{"compound": "Ba₃MgTi₂O₈", "space_group": "P3̄m1, #164", "method": "r2SCANh", "total spin moment per formula unit [μB]": 0.00}
{"compound": "TiP-type HfAs", "space_group": "P6₃/mmc, #194", "method": "r2SCAN meta-GGA", "total spin moment per formula unit [μB]": 0.00}
{"compound": "Ir₃Co₄Rh", "space_group": "P4mm, #99", "method": "DFT (PBEsol)", "remark": "another spin order may be lower", "total spin moment per formula unit [μB]": 5.68}
{"compound": "Ta₂SiO₇", "space_group": "C2, #5", "method": "r2SCAN+rVV10", "total spin moment per formula unit [μB]": 0.00}